Zr3SiO8 in I-42m by r2SCAN -> unit cell volume 257.9 Å³, number of formula units Z 2, volume per atom 10.74 Å³
CaZn2Sb2 in P-3m1 by r2SCAN -> unit cell volume (Z = 1) 127.3 Å³, volume per atom 25.46 Å³